{"formula": "Ge2SiS4", "sg": "P21/c", "xc": "r2SCAN+rVV10", "Ge 4s electron count per atom (filled states)": 1.8, "centroid of the occupied Ge 4s PDOS (E_VBM = 0) [eV]": -5.89, "Ge 4p electron count per atom (filled states)": 1.8, "Si 3p electron count per atom (filled states)": 2.2, "S 3p electron count per atom (filled states)": 4.5, "centroid of the occupied S 3p PDOS (E_VBM = 0) [eV]": -2.61}